First-principles data

Formula; Symmetry; Method; Unit-cell volume (Z = 1) [Å³]
K2CuNbO4; P-6m2; MACE-MPA-0 (machine-learned potential); 130.3